Compound	Symmetry	System	Functional	Remark	Result
CuAl2Se3I	Cm	-	r2SCAN+rVV10	-	modulus of the iodine nuclear quadrupole coupling e²Qq/h 698 MHz; highest pure quadrupole resonance frequency of iodine 188 MHz
Ra3TiTa2O9	P-1	-	HSE	-	calculated smallest valence-to-conduction band separation at the same k-point 1.16 eV; calculated Eg (with SOC) 0.71 eV
Gd₃Ru₄Ge₁₃	Pm-3n	-	r²SCAN	-	magnetic polarization J 0.22 T; DOS spin polarization at EF 4 %
Y₂RhPd₃Ga₄	P-4m2	-	r²SCAN	-	zz component of the Y electric-field-gradient tensor in its principal axis system 2.24 ×10²¹ V/m²; EFG asymmetry parameter η at the Y site 0.34; zz component of the Rh electric-field-gradient tensor in its principal axis system 1.70 ×10²¹ V/m²; EFG asymmetry parameter η at the Rh site 0.00
diamond cubic Si	-	Si–As complex (Siᵢ–As_Si)	HSE	As_Si–Si_i(-1) has rearranged away from the named sites	total magnetic moment in charge state -1 0 Bohr magnetons
MnFe₅GeGa	Amm2	ε_[010] = +1.5%, uniaxial	HSE	doubtful	average volume per atom 14 Å³/atom
Ba₃TiAs₃	Cmce	-	r2SCAN+rVV10	-	barium 5d density of states at the Fermi energy per eV per barium atom 0.46; titanium 3d density of states at the Fermi energy per eV per titanium atom 0.87; arsenic 4s density of states at the Fermi energy per eV per arsenic atom 0.005; arsenic 4p density of states at the Fermi energy per eV per arsenic atom 0.062
Li(NH₃)BH₄	Pnma	-	r2SCAN+rVV10	-	formation energy per atom -0.4 eV/atom
BaPdF₅	C2/c	-	r2SCAN shifted to the HSE06 gap	-	calculated absorption onset relative to the band gap 0.06 eV; photon energy at which the direct absorption coefficient reaches 10 μm⁻¹ 3.00 eV; direct absorption coefficient at 589 nm 0.00 per μm; ideal solar cell efficiency η (thickness L = 0.5 μm, direct absorption) 4.5 %
Zn4TeSe3	R3m	(11-20) surface, ending in Zn4TeSe3 over Zn4TeSe3	r2SCAN+rVV10	-	change in distance of the outermost Te atoms from the slab midplane on relaxation 0.54 Å; change in distance of the outermost Se atoms from the slab midplane on relaxation 0.04 Å
Cu₂InSeS₂	Cc	(010) surface plane, top layer CuS, then InSe	r²SCAN	-	workfunction 5.6 eV
PbSiC₂	Pmm2	in the unit cell of SnSiC₂	optB88-vdW	doubtful	Fermi-surface average of vF 7.162 10⁵ m/s
ZrCuSi₂	P4/nmm	in the unit cell of ZrCuGe₂	MACE-MPA-0 (machine-learned potential)	-	lowest zone-centre optic mode frequency (negative when imaginary) 114.7 1/cm
spinel Mg₂GeO₄	-	holes	HSE06 + SOC	-	absolute Seebeck coefficient S(T = 900 K) at doping level N = 1e+18 cm⁻³ 873 uV/K; absolute Seebeck coefficient S(T = 900 K) at doping level N = 1e+19 cm⁻³ 675 uV/K; absolute Seebeck coefficient S(T = 900 K) at doping level N = 1e+20 cm⁻³ 476 uV/K; absolute Seebeck coefficient S(T = 900 K) at doping level N = 1e+21 cm⁻³ 280 uV/K
Ti₄Ni₃Zn₂	C2/m	-	r²SCAN	-	net magnetization 0.3 μB per atom
AgGaGeTe₄	I-4	-	HSE	-	calculated smallest valence-to-conduction band separation at the same k-point 1.58 eV; calculated Eg (with SOC) 0.87 eV
La₄Fe₃IrSi₄	P-4m2	193Ir Mössbauer spectrum	r²SCAN	-	isomer shift at Ir nuclei with respect to a metallic Ir absorber 0.69 mm/s
AgCuF₆	P312	-	HSE	-	lowest zone-centre optic mode frequency (negative when imaginary) 144.3 1/cm
Ag2SnTe3	Cmc21	-	HSE06 + SOC	-	undoped Seebeck coefficient at 300 K in the density-of-states scattering model -639 uV/K; undoped Seebeck coefficient at 600 K in the density-of-states scattering model -321 uV/K; undoped Seebeck coefficient at 900 K in the density-of-states scattering model -226 uV/K
AuGaSe₂	P4₂/m	+2% (110) biaxial strain	r²SCAN	-	lowest zone-centre optic mode frequency (negative when imaginary) 43.21 1/cm
K₄Na₂Pd(HIO₆)₂·8H₂O	P-1	-	r2SCAN + SOC	-	electronic band gap at the r2SCAN+SOC level 2.43 eV
Sr₇Pa₄MoF₄₄	P1	-	r²SCAN	the magnetic order is undecided	net magnetization 0.0 μB per atom
Ag₃Sn₄	C2/m	(001) surface plane, 5.5 Å thick film	HSE	-	mean density of states in a window of roughly ±0.2 eV centred on EF 0.448 states/eV per atom
KBi4F13	I-4	O on F's site, site 2c at 0 0.5 0.25, in the growth that favours it most	r2SCAN with HSE06 band edges	further charges may be stable	ΔEf(q = +3) with the Fermi energy at the VBM -1.37 eV; ΔEf(q = +2) with the Fermi energy at the VBM -0.24 eV; ΔEf(q = +1) with the Fermi energy at the VBM 0.74 eV; ΔEf(q = 0) with the Fermi energy at the VBM 1.98 eV; ΔEf(q = -1) with the Fermi energy at the VBM 3.37 eV